{"compound": "Ba2LaCu5S6", "space_group": "C2/m, #12", "method": "DFT (r2SCAN)", "molar heat capacity at constant volume at 50 K [J/(mol K)]": 123, "molar heat capacity at constant volume at 100 K [J/(mol K)]": 231, "molar heat capacity at constant volume at 200 K [J/(mol K)]": 307, "molar heat capacity at constant volume at 298 K [J/(mol K)]": 329, "molar heat capacity at constant volume at 600 K [J/(mol K)]": 344, "molar heat capacity at constant volume at 1000 K [J/(mol K)]": 347}
{"compound": "SrCuO2(O2)", "space_group": "P-1, #2", "method": "DFT (r2SCAN)", "molar heat capacity at constant volume at 50 K [J/(mol K)]": 22.8, "molar heat capacity at constant volume at 100 K [J/(mol K)]": 56.4, "molar heat capacity at constant volume at 200 K [J/(mol K)]": 96.6, "molar heat capacity at constant volume at 298 K [J/(mol K)]": 116.4, "molar heat capacity at constant volume at 600 K [J/(mol K)]": 138.0, "molar heat capacity at constant volume at 1000 K [J/(mol K)]": 145.2}
{"compound": "Fe5Si", "space_group": "P-3m1", "method": "DFT (r2SCAN)", "molar heat capacity at constant volume at 50 K [J/(mol K)]": 16.8, "molar heat capacity at constant volume at 100 K [J/(mol K)]": 65.4, "molar heat capacity at constant volume at 200 K [J/(mol K)]": 117.6, "molar heat capacity at constant volume at 298 K [J/(mol K)]": 133.8, "molar heat capacity at constant volume at 600 K [J/(mol K)]": 145.2, "molar heat capacity at constant volume at 1000 K [J/(mol K)]": 148.2}
{"compound": "U2OsAl3", "space_group": "P63/mmc, #194", "method": "DFT (r2SCAN)", "molar heat capacity at constant volume at 50 K [J/(mol K)]": 46.8, "molar heat capacity at constant volume at 100 K [J/(mol K)]": 87.6, "molar heat capacity at constant volume at 200 K [J/(mol K)]": 124.8, "molar heat capacity at constant volume at 298 K [J/(mol K)]": 137.4, "molar heat capacity at constant volume at 600 K [J/(mol K)]": 146.4, "molar heat capacity at constant volume at 1000 K [J/(mol K)]": 148.2}
{"compound": "Mg4ZnSe5", "space_group": "R3m, #160", "method": "r2SCAN+rVV10", "molar heat capacity at constant volume at 50 K [J/(mol K)]": 74, "molar heat capacity at constant volume at 100 K [J/(mol K)]": 145, "molar heat capacity at constant volume at 200 K [J/(mol K)]": 210, "molar heat capacity at constant volume at 298 K [J/(mol K)]": 230, "molar heat capacity at constant volume at 600 K [J/(mol K)]": 244, "molar heat capacity at constant volume at 1000 K [J/(mol K)]": 248}
{"compound": "Sr4SnO6", "space_group": "R-3c, #167", "method": "DFT (r2SCAN)", "molar heat capacity at constant volume at 50 K [J/(mol K)]": 48, "molar heat capacity at constant volume at 100 K [J/(mol K)]": 119, "molar heat capacity at constant volume at 200 K [J/(mol K)]": 199, "molar heat capacity at constant volume at 298 K [J/(mol K)]": 233, "molar heat capacity at constant volume at 600 K [J/(mol K)]": 263, "molar heat capacity at constant volume at 1000 K [J/(mol K)]": 271}
{"compound": "KMnBi", "space_group": "P4/nmm, #129", "method": "r2SCAN+rVV10", "molar heat capacity at constant volume at 50 K [J/(mol K)]": 36.6, "molar heat capacity at constant volume at 100 K [J/(mol K)]": 60.0, "molar heat capacity at constant volume at 200 K [J/(mol K)]": 70.5, "molar heat capacity at constant volume at 298 K [J/(mol K)]": 72.9, "molar heat capacity at constant volume at 600 K [J/(mol K)]": 74.4, "molar heat capacity at constant volume at 1000 K [J/(mol K)]": 74.7}
{"compound": "Sr2NiN2", "space_group": "I4/mmm", "method": "DFT (r2SCAN)", "molar heat capacity at constant volume at 50 K [J/(mol K)]": 26.5, "molar heat capacity at constant volume at 100 K [J/(mol K)]": 63.5, "molar heat capacity at constant volume at 200 K [J/(mol K)]": 94.0, "molar heat capacity at constant volume at 298 K [J/(mol K)]": 106.5, "molar heat capacity at constant volume at 600 K [J/(mol K)]": 119.0, "molar heat capacity at constant volume at 1000 K [J/(mol K)]": 122.5}
{"compound": "KAsF6", "space_group": "R-3, #148", "method": "DFT (r2SCAN)", "molar heat capacity at constant volume at 50 K [J/(mol K)]": 48.8, "molar heat capacity at constant volume at 100 K [J/(mol K)]": 83.2, "molar heat capacity at constant volume at 200 K [J/(mol K)]": 130.4, "molar heat capacity at constant volume at 298 K [J/(mol K)]": 157.6, "molar heat capacity at constant volume at 600 K [J/(mol K)]": 186.4, "molar heat capacity at constant volume at 1000 K [J/(mol K)]": 194.4}
{"compound": "MgBeSi2P4", "space_group": "I-4, #82", "method": "DFT (r2SCAN)", "molar heat capacity at constant volume at 50 K [J/(mol K)]": 18.4, "molar heat capacity at constant volume at 100 K [J/(mol K)]": 59.2, "molar heat capacity at constant volume at 200 K [J/(mol K)]": 126.4, "molar heat capacity at constant volume at 298 K [J/(mol K)]": 158.4, "molar heat capacity at constant volume at 600 K [J/(mol K)]": 188.0, "molar heat capacity at constant volume at 1000 K [J/(mol K)]": 195.2}
{"compound": "CdGeAsP", "space_group": "I212121, #24", "method": "DFT (r2SCAN)", "molar heat capacity at constant volume at 50 K [J/(mol K)]": 30.0, "molar heat capacity at constant volume at 100 K [J/(mol K)]": 57.6, "molar heat capacity at constant volume at 200 K [J/(mol K)]": 83.6, "molar heat capacity at constant volume at 298 K [J/(mol K)]": 91.6, "molar heat capacity at constant volume at 600 K [J/(mol K)]": 97.6, "molar heat capacity at constant volume at 1000 K [J/(mol K)]": 98.8}
{"compound": "antifluorite Mg2Pb", "method": "DFT (r2SCAN)", "molar heat capacity at constant volume at 50 K [J/(mol K)]": 25.5, "molar heat capacity at constant volume at 100 K [J/(mol K)]": 50.1, "molar heat capacity at constant volume at 200 K [J/(mol K)]": 66.9, "molar heat capacity at constant volume at 298 K [J/(mol K)]": 71.1, "molar heat capacity at constant volume at 600 K [J/(mol K)]": 73.8, "molar heat capacity at constant volume at 1000 K [J/(mol K)]": 74.4, "measured": "heat capacity = 72.43 J/(mol K) (300 K)"}
{"compound": "GaAl3N4", "space_group": "P-43m, #215", "method": "DFT (r2SCAN)", "molar heat capacity at constant volume at 50 K [J/(mol K)]": 5.6, "molar heat capacity at constant volume at 100 K [J/(mol K)]": 28.8, "molar heat capacity at constant volume at 200 K [J/(mol K)]": 83.2, "molar heat capacity at constant volume at 298 K [J/(mol K)]": 124.0, "molar heat capacity at constant volume at 600 K [J/(mol K)]": 174.4, "molar heat capacity at constant volume at 1000 K [J/(mol K)]": 189.6}
{"compound": "ZnNiTiO4", "space_group": "Imma", "method": "r2SCAN+U", "molar heat capacity at constant volume at 50 K [J/(mol K)]": 15.4, "molar heat capacity at constant volume at 100 K [J/(mol K)]": 49.0, "molar heat capacity at constant volume at 200 K [J/(mol K)]": 104.3, "molar heat capacity at constant volume at 298 K [J/(mol K)]": 133.7, "molar heat capacity at constant volume at 600 K [J/(mol K)]": 162.4, "molar heat capacity at constant volume at 1000 K [J/(mol K)]": 170.1}
{"compound": "Cu2ZnSnSe3S", "space_group": "Cm, #8", "method": "DFT (r2SCAN)", "molar heat capacity at constant volume at 50 K [J/(mol K)]": 69.6, "molar heat capacity at constant volume at 100 K [J/(mol K)]": 132.8, "molar heat capacity at constant volume at 200 K [J/(mol K)]": 176.8, "molar heat capacity at constant volume at 298 K [J/(mol K)]": 188.8, "molar heat capacity at constant volume at 600 K [J/(mol K)]": 196.8, "molar heat capacity at constant volume at 1000 K [J/(mol K)]": 198.4}
{"compound": "AuTiF6", "space_group": "P-1, #2", "method": "r2SCAN+U+rVV10", "molar heat capacity at constant volume at 50 K [J/(mol K)]": 45.6, "molar heat capacity at constant volume at 100 K [J/(mol K)]": 91.2, "molar heat capacity at constant volume at 200 K [J/(mol K)]": 142.4, "molar heat capacity at constant volume at 298 K [J/(mol K)]": 167.2, "molar heat capacity at constant volume at 600 K [J/(mol K)]": 189.6, "molar heat capacity at constant volume at 1000 K [J/(mol K)]": 196.0}
{"compound": "NaCl·2H2O", "space_group": "P21/c", "method": "r2SCAN+rVV10", "molar heat capacity at constant volume at 50 K [J/(mol K)]": 28.8, "molar heat capacity at constant volume at 100 K [J/(mol K)]": 64.0, "molar heat capacity at constant volume at 200 K [J/(mol K)]": 103.2, "molar heat capacity at constant volume at 298 K [J/(mol K)]": 122.4, "molar heat capacity at constant volume at 600 K [J/(mol K)]": 147.2, "molar heat capacity at constant volume at 1000 K [J/(mol K)]": 162.4}
{"compound": "Ba2RhNbO6", "space_group": "Fm-3m, #225", "method": "DFT (r2SCAN)", "molar heat capacity at constant volume at 50 K [J/(mol K)]": 33, "molar heat capacity at constant volume at 100 K [J/(mol K)]": 90, "molar heat capacity at constant volume at 200 K [J/(mol K)]": 164, "molar heat capacity at constant volume at 298 K [J/(mol K)]": 200, "molar heat capacity at constant volume at 600 K [J/(mol K)]": 234, "molar heat capacity at constant volume at 1000 K [J/(mol K)]": 244}
{"compound": "RbGa3", "space_group": "I-4m2", "method": "DFT (r2SCAN)", "molar heat capacity at constant volume at 50 K [J/(mol K)]": 45.6, "molar heat capacity at constant volume at 100 K [J/(mol K)]": 76.0, "molar heat capacity at constant volume at 200 K [J/(mol K)]": 92.4, "molar heat capacity at constant volume at 298 K [J/(mol K)]": 96.4, "molar heat capacity at constant volume at 600 K [J/(mol K)]": 98.8, "molar heat capacity at constant volume at 1000 K [J/(mol K)]": 99.6}
{"compound": "HgZnTe2", "space_group": "I-42d, #122", "method": "r2SCAN+rVV10", "molar heat capacity at constant volume at 50 K [J/(mol K)]": 51.6, "molar heat capacity at constant volume at 100 K [J/(mol K)]": 80.0, "molar heat capacity at constant volume at 200 K [J/(mol K)]": 94.0, "molar heat capacity at constant volume at 298 K [J/(mol K)]": 97.2, "molar heat capacity at constant volume at 600 K [J/(mol K)]": 99.2, "molar heat capacity at constant volume at 1000 K [J/(mol K)]": 99.6}
{"compound": "NaAlI4", "space_group": "Pnma", "method": "r2SCAN+rVV10", "molar heat capacity at constant volume at 50 K [J/(mol K)]": 88.8, "molar heat capacity at constant volume at 100 K [J/(mol K)]": 117.0, "molar heat capacity at constant volume at 200 K [J/(mol K)]": 136.8, "molar heat capacity at constant volume at 298 K [J/(mol K)]": 143.4, "molar heat capacity at constant volume at 600 K [J/(mol K)]": 148.2, "molar heat capacity at constant volume at 1000 K [J/(mol K)]": 148.8}
{"compound": "CdMn2O4", "space_group": "I41/amd", "method": "r2SCAN+U", "molar heat capacity at constant volume at 50 K [J/(mol K)]": 21.7, "molar heat capacity at constant volume at 100 K [J/(mol K)]": 55.3, "molar heat capacity at constant volume at 200 K [J/(mol K)]": 107.8, "molar heat capacity at constant volume at 298 K [J/(mol K)]": 135.1, "molar heat capacity at constant volume at 600 K [J/(mol K)]": 163.1, "molar heat capacity at constant volume at 1000 K [J/(mol K)]": 170.1}
{"compound": "CsSr2Cl5", "space_group": "Immm", "method": "r2SCAN+rVV10", "molar heat capacity at constant volume at 50 K [J/(mol K)]": 84.8, "molar heat capacity at constant volume at 100 K [J/(mol K)]": 148.8, "molar heat capacity at constant volume at 200 K [J/(mol K)]": 184.0, "molar heat capacity at constant volume at 298 K [J/(mol K)]": 192.0, "molar heat capacity at constant volume at 600 K [J/(mol K)]": 197.6, "molar heat capacity at constant volume at 1000 K [J/(mol K)]": 199.2}
{"compound": "FePt3O8", "space_group": "P63mc, #186", "method": "DFT (r2SCAN)", "molar heat capacity at constant volume at 50 K [J/(mol K)]": 28, "molar heat capacity at constant volume at 100 K [J/(mol K)]": 76, "molar heat capacity at constant volume at 200 K [J/(mol K)]": 163, "molar heat capacity at constant volume at 298 K [J/(mol K)]": 218, "molar heat capacity at constant volume at 600 K [J/(mol K)]": 275, "molar heat capacity at constant volume at 1000 K [J/(mol K)]": 290}